CsLi2Cl3 [Pbcn] / r2SCAN+rVV10 / crystal density: 2.78 g/cc / formation energy ΔE_cp relative to the most competing phases: 1 meV per atom / cohesive energy per atom: 3.52 eV per atom
Ba3Ir2O9 [R-3m], transition: Néel / r2SCAN fit to orders, Monte Carlo / T_N (fit to magnetic configurations): 202 K